DFT results

| Formula | Space group | System | Theory | Remark | Enthalpy of formation [eV/atom] | experiment |
|---|---|---|---|---|---|---|
| Sr₂NdMn₃O₉ | C2/c, no. 15 | - | r2SCAN | - | -2.75 | - |
| Sn₂Ge₄SeTe₅ | P3m1, no. 156 | - | PBEsol | - | -0.18 | - |
| ScSe₅ | Cmcm, no. 63 | - | r2SCAN+rVV10 | - | -0.70 | - |
| VCr₂MgB₄ | Pmmm, no. 47 | - | PBEsol | - | -0.49 | - |
| Ti2IrCu5 | C222 | - | WC | doubtful: it includes the strain energy of another functional's geometry | -0.22 | - |
| Cs₃At₂IBr₃Cl₃ | Cm, no. 8 | - | PET-MAD-S 1.6+D3(BJ) (machine-learned potential) | - | -1.42 | - |
| Zr₃TiZn₈ | P3m1, no. 156 | - | r2SCAN | - | -0.35 | - |
| BaPuBr₆ | R3̄, no. 148 | - | r2SCAN+U | - | -1.91 | - |
| Au₃InSb₂ | Cmcm, no. 63 | - | r2SCAN | - | -0.11 | - |
| ZrGeO4 | Cmmm | - | mBEEF | - | -2.70 | - |
| Na₂BaNpBr₈ | P2/m, no. 10 | - | r2SCAN+rVV10 | - | -1.85 | - |
| KLiCdSe₂ | P3m1, no. 156 | - | LDA | doubtful: it includes the strain energy of another functional's geometry | -1.01 | - |
| Gd₂Bi₂O₇ | Fd3̄m, no. 227 | - | r2SCAN | - | -2.22 | - |
| LuIn₂ | P6/mmm, no. 191 | - | PET-MAD-S 1.6 (machine-learned potential) | - | -0.39 | - |
| TbOF | P4/nmm, no. 129 | - | SevenNet-0 (machine-learned potential) | - | -3.76 | - |
| marcasite-type RuN₂ | - | - | MACE-MPA-0 (machine-learned potential) | - | 0.33 | - |
| TiV₃W₈ | P4̄m2, no. 115 | - | PBEsol | - | 0.35 | - |
| BaSr₂CaIr₄ | Pm, no. 6 | 2 + 2 superlattice | PET-OMAD-S (machine-learned potential) | - | -0.16 | - |
| SrPdSn₂ | R3̄m, no. 166 | - | r2SCAN | - | -0.69 | - |
| Ag₃IrCl₆F₂ | C2/m, no. 12 | - | r2SCAN | - | -0.80 | - |
| La₄Cu₃O₄Se₄ | I4̄2m, no. 121 | - | r2SCAN | - | -2.35 | - |
| ReP₂H₈Br₆ | Fm3̄m, no. 225 | - | r2SCAN+rVV10 | - | -0.30 | - |
| Ba₂LaMg | P4mm, no. 99 | - | r2SCAN | - | 0.01 | - |
| MgIn₂GeN₄ | I4̄2m, no. 121 | - | r2SCAN | - | -0.37 | - |
| Sr2Pt3AuSi4 | P-4m2 | - | r2SCAN | - | -0.86 | - |
| Sc₂TiZnO | P4/mmm, no. 123 | - | r2SCAN | - | -1.41 | - |
| Y₃RuBi | P2₁/m, no. 11 | - | r2SCAN+rVV10 | - | -0.57 | - |
| CeEr2YN4 | P2/m | - | r2SCAN | - | -1.93 | - |
| Ti₃MnRu₂ | P4/mmm, no. 123 | - | r2SCAN | - | -0.60 | - |
| B1 ScN | - | - | r2SCAN | - | -2.18 | formation enthalpy = -68 kcal/mol (298 K) |
| Sc₃GaAlN₅ | R3m, no. 160 | - | r2SCAN | - | -1.49 | - |
| Sc3C | R-3c | - | r2SCAN | - | -0.36 | - |